Computed values

* Hf3Ti (P63/mmc): r²SCAN 450 nm reflectance 55 %, 550 nm reflectance 59 %, 633 nm reflectance 56 %, 650 nm reflectance 56 %
* TiMo3Ge8 (Pm): r²SCAN reflectance at 589 nm 46.98 %, RI at 589 nm 4.696, extinction coefficient at 589 nm 1.727, RI at 193 nm 1.626, extinction coefficient at 193 nm 3.254
* Ni12CuSb3 (P4/mmm): r²SCAN resistivity–mean free path product along the worst axis 51.3 ×10⁻¹⁶ Ω m², transport spin polarization P_t 30 %
* AgGaAl2P2S2 (Pmc2_1): r²SCAN formation energy from the elements -0.8 eV/atom